First-principles data

At the SCAN level, cubic AlAg [Pm-3m, cubic] shows a unit cell volume (Z = 1) of 31.81 Å³.

According to DFT-PBE, B2 RuAl [Pm-3m] has a unit cell volume (2 atoms) of 27.25 Å³.

According to SevenNet-l3i5+D3(BJ) (machine-learned potential), monoclinic MgZn5SSe5 [Pm, monoclinic] has a unit cell volume (Z = 1) of 271.9 Å³.

According to r2SCAN+rVV10, tetragonal CdSe (cadmium(II) selenide) [I4/m, tetragonal] has a unit cell volume of 539.8 Å³ and a number of atoms in the cell of 16.